DFT results

According to PBEsol+DMFT at 600 K with a fixed double counting, paramagnetic, NiPdSi₂ (P2₁/m) has a DMFT bandgap Eg in the PM phase of 0.0 eV, a correlation-induced mass enhancement calculated with DMFT of 1.10, a Sommerfeld coefficient γ per formula unit from DMFT of 3.3 mJ/(mol K²), a maximum DMFT instantaneous local moment √⟨m_z²⟩ of 0.98 μB and a DMFT long-time local moment along one axis in the paramagnetic state, maximum over sites of 0.02 μB.
According to PBEsol+DMFT at 600 K with a fixed double counting, paramagnetic, Co₃Ni₃C (P3̄m1) (double counting: fixed, bands: pbesol, kelvin: 600) has a DMFT bandgap Eg in the PM phase of 0.0 eV, a correlation-induced mass enhancement calculated with DMFT of 2.26, a Sommerfeld coefficient γ per formula unit from DMFT of 105.8 mJ/(mol K²), a DMFT long-time local moment along one axis in the paramagnetic state, maximum over sites of 1.01 μB and a maximum DMFT instantaneous local moment √⟨m_z²⟩ of 1.68 μB.
At the r2SCAN+DMFT at 600 K with a fixed double counting, paramagnetic level, La₃CoSi₂ (Pnma) shows a DMFT bandgap Eg in the PM phase of 0.0 eV, a correlation-induced mass enhancement calculated with DMFT of 1.10, a Sommerfeld coefficient γ per formula unit from DMFT of 6.6 mJ/(mol K²), an instantaneous on-site magnetic moment m_inst (DMFT) of 1.427 μB and a long-lived local magnetic moment (DMFT) of 0.12 μB.
At the r2SCAN+DMFT at 600 K with U = 6.2 eV and a fixed double counting, paramagnetic level, Fe₈Rh₃Pd (Immm) (u: 6.2, double counting: fixed, bands: r2scan, kelvin: 600) shows a DMFT bandgap Eg in the PM phase of 0.0 eV, a DMFT long-time local moment along one axis in the paramagnetic state, maximum over sites of 2.58 μB and a maximum DMFT instantaneous local moment √⟨m_z²⟩ of 2.80 μB.
At the PBEsol+DMFT at 600 K with a fixed double counting, paramagnetic level, Nb₃In₂C (P4₁32) shows a DMFT bandgap Eg in the PM phase of 0.0 eV, a correlation-induced mass enhancement calculated with DMFT of 1.10, a Sommerfeld coefficient γ per formula unit from DMFT of 4.5 mJ/(mol K²), a maximum DMFT instantaneous local moment √⟨m_z²⟩ of 1.71 μB and a DMFT long-time local moment along one axis in the paramagnetic state, maximum over sites of 0.00 μB.
At the PBEsol+DMFT at 600 K with a fixed double counting, paramagnetic level, ScNb3Mn4Be4 (Pmm2) (double counting: fixed, bands: pbesol, kelvin: 600) shows a DMFT bandgap Eg in the PM phase of 0.0 eV, a correlation-induced mass enhancement calculated with DMFT of 1.40, a Sommerfeld coefficient γ per formula unit from DMFT of 40.2 mJ/(mol K²), a DMFT long-time local moment along one axis in the paramagnetic state, maximum over sites of 0.71 μB and a maximum DMFT instantaneous local moment √⟨m_z²⟩ of 2.18 μB.
At the r2SCAN+DMFT at 600 K with a fixed double counting, paramagnetic level, VW₃ (Fm3̄m) shows a DMFT bandgap Eg in the PM phase of 0.0 eV, a correlation-induced mass enhancement calculated with DMFT of 1.06, an instantaneous on-site magnetic moment m_inst (DMFT) of 1.754 μB and a long-lived local magnetic moment (DMFT) of 0.09 μB.
According to PBEsol+DMFT at 600 K with a fixed double counting, paramagnetic, Hf6MnCo9Si2 (P-3m1) (double counting: fixed, bands: pbesol, kelvin: 600) has a DMFT bandgap Eg in the PM phase of 0.0 eV, a correlation-induced mass enhancement calculated with DMFT of 1.47, a Sommerfeld coefficient γ per formula unit from DMFT of 51.4 mJ/(mol K²), a long-lived local magnetic moment (DMFT) of 1.16 μB and an instantaneous on-site magnetic moment m_inst (DMFT) of 2.33 μB.
According to PBEsol+DMFT at 600 K with a fixed double counting, paramagnetic, LaNiP (P6₃/mmc) has a DMFT bandgap Eg in the PM phase of 0.0 eV, a correlation-induced mass enhancement calculated with DMFT of 1.11, a Sommerfeld coefficient γ per formula unit from DMFT of 4.5 mJ/(mol K²), a maximum DMFT instantaneous local moment √⟨m_z²⟩ of 0.99 μB and a DMFT long-time local moment along one axis in the paramagnetic state, maximum over sites of 0.00 μB.
At the r2SCAN+DMFT at 600 K with a fixed double counting, paramagnetic level, NiPdCu₂ (P4/mmm) (double counting: fixed, bands: r2scan, kelvin: 600) shows a DMFT bandgap Eg in the PM phase of 0.0 eV, a DMFT long-time local moment along one axis in the paramagnetic state, maximum over sites of 0.28 μB and a maximum DMFT instantaneous local moment √⟨m_z²⟩ of 0.96 μB.
At the r2SCAN+DMFT at 600 K with a fixed double counting, paramagnetic level, V₅Al₂C₃ (R3̄m) shows a DMFT bandgap Eg in the PM phase of 0.0 eV, a correlation-induced mass enhancement calculated with DMFT of 1.19, a Sommerfeld coefficient γ per formula unit from DMFT of 14.1 mJ/(mol K²), a maximum DMFT instantaneous local moment √⟨m_z²⟩ of 1.77 μB and a DMFT long-time local moment along one axis in the paramagnetic state, maximum over sites of 0.12 μB.
At the r2SCAN+DMFT at 600 K with a fixed double counting, paramagnetic level, SmCr₂Si₂ (P4/nmm) (remark: 4f levels left out; 4f moments left out) shows a DMFT bandgap Eg in the PM phase of 0.0 eV, an instantaneous on-site magnetic moment m_inst (DMFT) of 3.67 μB and a long-lived local magnetic moment (DMFT) of 3.39 μB.